La₃CoC₄ (C2/m, No. 12) by r2SCAN -> volume of the conventional unit cell 272.3 Å³, number of formula units Z 2, volume per atom 17.02 Å³
pyrochlore Ca₂Ru₂O₇ by HSE06 -> unit-cell volume (Z = 8) 1051 Å³, volume per atom 11.94 Å³
Na₃AlAsP (C2/m, No. 12) by r2SCAN+D3(BJ)-ATM -> unit cell volume 541.4 Å³, number of atoms in the cell 24, volume per atom 22.56 Å³
PbNp₂Br₈ (C2/m, No. 12) by r2SCAN+rVV10 -> unit cell volume (Z = 2) 703.1 Å³
Zn2MoO4 (C2/c) by PET-OMat-S+D3(BJ) (machine-learned potential) -> cell volume V (28 atoms) 376.8 Å³, volume per atom 13.46 Å³
Y₃LuO (Pm3̄m, No. 221) by r2SCAN -> volume of the conventional unit cell (Z = 1) 119.2 Å³, volume per atom 23.85 Å³
TaCoNi₂Al₄ (P4/mmm, No. 123) by MS-B86bl -> unit cell volume 105.4 Å³, number of formula units Z 1
ScY2Al2N5 (C2/m) by LDA -> conventional cell volume 228.7 Å³, number of formula units Z 2
ZrAuZn (Immm) by r2SCAN -> volume of the conventional unit cell 210.4 Å³, number of atoms in the cell 12
YNiCu (Pmma, No. 51) by r2SCAN -> cell volume (6 atoms) 106.1 Å³
Ti₂NCl₂ MXene by vdW-DF3-opt2 -> unit cell volume (Z = 1) 75.05 Å³
alpha-LiFeO2-type lithium indium oxide by r2SCAN -> cell volume V (16 atoms) 174.3 Å³
SrNdCoO₄ (Cmcm, No. 63) by PBE+U -> cell volume V 371.0 Å³, number of formula units Z 4
Zn₃Fe₃O₈ (C2/m, No. 12) by r2SCAN+U -> cell volume V (28 atoms) 299.3 Å³
yavapaiite-type BaGe(PO₄)₂ (C2/m, No. 12) by HSE06 -> conventional cell volume 316.1 Å³, number of formula units Z 2
Ru₆Cd₅P (Immm, No. 71) by PET-OMat-S (machine-learned potential) -> volume of the conventional unit cell 397.9 Å³, number of atoms in the cell 24
InGa₄P₃Sb₂ (R3m, No. 160) by r2SCAN50 -> volume of the conventional unit cell (hexagonal axes) 719.2 Å³, number of atoms in the cell 30, volume per atom 23.97 Å³
Ba2BiMgO6 (Fm-3m) by r2SCAN -> cell volume V 581.2 Å³, number of formula units Z 4, volume per atom 14.53 Å³
CuAgTe4O10 (P-1) by HSE06+D3(BJ) -> volume of the unit cell (16 atoms) 226.8 Å³, volume per atom 14.17 Å³
SrSiSb (R3, No. 146) by PET-OMAD-S (machine-learned potential) -> unit cell volume (hexagonal axes, 36 atoms) 1051 Å³, volume per atom 29.20 Å³
Al₂S₂Se (C2/m, No. 12) by r2SCAN+D3(BJ) -> unit cell volume (Z = 4) 421.5 Å³
HfTiN2 (I41/amd) by r2SCAN -> cell volume (16 atoms) 170.4 Å³, volume per atom 10.65 Å³
YLuZnIn (I4̄m2, No. 119) by BEEF-vdW -> unit cell volume (Z = 2) 195.4 Å³, volume per atom 24.42 Å³
Lu₂Ir₂Al (Immm, No. 71) by PBEsol -> unit cell volume (10 atoms) 188.2 Å³
L12 TiIr3 (Pm-3m) by SOGGA -> cell volume 55.87 Å³, number of formula units Z 1, volume per atom 13.97 Å³
Gd₄O₂N₃H (R3m, No. 160) by r2SCAN -> unit cell volume (hexagonal axes, Z = 3) 417.6 Å³
L12 Pd₃Sn by SG4 -> volume of the conventional unit cell (4 atoms) 62.68 Å³, volume per atom 15.67 Å³
BaPdNiAl (R3m, No. 160) by r2SCAN+rVV10 -> volume of the unit cell (hexagonal axes, Z = 3) 267.6 Å³
ordered Mg₀.₇₅Zn₀.₂₅O (C2/c, No. 15) by PBEsol -> volume of the conventional unit cell 301.8 Å³, number of atoms in the cell 32, volume per atom 9.433 Å³
Ba6AgN2 (C2/m) by r2SCAN+rVV10 -> cell volume V 750.1 Å³, number of atoms in the cell 18, volume per atom 41.67 Å³
In3Ga3S2Te4 (Cm) by HSE06+D3 -> volume of the conventional unit cell (Z = 2) 748.1 Å³
BiSI (bismuth sulfoiodide) (P4/nmm, No. 129) by r2SCAN+rVV10 -> conventional cell volume 196.0 Å³, number of atoms in the cell 6, volume per atom 32.67 Å³